DFT results

At the r²SCAN level, Au8InAl2 (C2/m) shows an Al 3p electron count per atom (filled states) of 2.5 and a centroid of the occupied Al 3p PDOS (EF = 0) of -4.66 eV.

According to r2SCAN+rVV10, Rb2Cd3Sn2S8 (P-1) has a principal component of the electric field gradient at the rubidium site of 1.84 ×10²¹ V/m², a η of the EFG at Rb of 0.39, an abs(CQ) for Rb of 5.93 MHz, a highest NQR transition frequency for Rb of 3.04 MHz, a principal component of the electric field gradient at the tin site of 9.49 ×10²¹ V/m² and a η of the EFG at Sn of 0.66.

According to r²SCAN, CoGa2Al6 (P-62m) has an energy of the highest-frequency phonon mode of 43 meV.

According to r2SCAN+rVV10, SrMnGe2S6 (C2/c) has a theoretical density of 3.23 g/cm3.

According to r²SCAN, Remeika phase Y3Co4Ge13 has a heat of formation of -0.32 eV atom⁻¹.

According to PBEsol, Li2Ti3TaO8 (P4332) has a bulk modulus B0 of 133 GPa.

At the r²SCAN level, Hf2Ni6Ge (P-3m1) shows a R at λ = 450 nm of 55 %, a R at λ = 550 nm of 60 %, a R at λ = 633 nm of 61 % and a R at λ = 650 nm of 62 %.

At the r²SCAN level, Zr2PdPtCu2In2 (P-4m2) shows an imaginary dielectric function ε2 (interband only) at 3 eV of 13 and an imaginary dielectric function ε2 (interband only) at 5 eV of 14.

At the r2SCAN+U level, InCrF6 (R-3) shows a T_Curie of 2.9 K, a magnetic ordering temperature in the mean-field approximation of 3.6 K, a Weiss temperature θW of 3.6 K, a spin-wave bandwidth of 0.86 meV, a spin wave stiffness D of 2.8 meV Å² and a magnetic exchange stiffness (Aex) of 0.03 pJ/m.

At the r2SCAN + SOC level, p-type carriers in Sr5Si3 (I4/mcm) (remark: The undoped crystal's own electrons and holes change the coefficient by 10 μV/K or more up to 10²¹ per cm³ at 300 K, up to 10²¹ at 600 K and up to 10²¹ at 900 K, and the second set's often at heavier doping and lower temperature too. Those values hang on the overlap, and on giving electrons and holes the same relaxation time. r2SCAN can close a real gap. HSE06 gives these bands no gap) shows a S (900 K, doping 1e+18 cm⁻³) of 0 μV K⁻¹, a S (900 K, doping 1e+19 cm⁻³) of 0 μV K⁻¹, a S (900 K, doping 1e+20 cm⁻³) of 1 μV K⁻¹ and a S (900 K, doping 1e+21 cm⁻³) of 9 μV K⁻¹.

According to r2SCAN + SOC, p-type carriers in ZnSnO3 (R-3c) has a S (900 K, doping 1e+18 cm⁻³) of 842 μV K⁻¹, a S (900 K, doping 1e+19 cm⁻³) of 644 μV K⁻¹, a S (900 K, doping 1e+20 cm⁻³) of 446 μV K⁻¹ and a S (900 K, doping 1e+21 cm⁻³) of 251 μV K⁻¹.

According to r2SCAN+rVV10, ordered CdTe0.5Se0.25S0.25 (I-42m) has a modulus of rigidity of 14.0 GPa, a Young's modulus (Y) of 38.4 GPa, a Poisson's ratio σ of 0.37, a theoretical density of 5.56 g/cm3, a K of 49.5 GPa and a universal anisotropy index A^U of 1.0.